First-principles data

Ti7NbN8 (space group No. 225) was studied in r2SCAN, where its mean net atomic charge of Ti from Bader analysis equals 1.83 e, its mean net atomic charge of Nb from Bader analysis equals 1.92 e and its mean net atomic charge of N from Bader analysis equals -1.84 e.